Computed values

DFT (r2SCAN) run on Zr6InSb (Pm-3), (111) surface finished: work function φ = 3.5 eV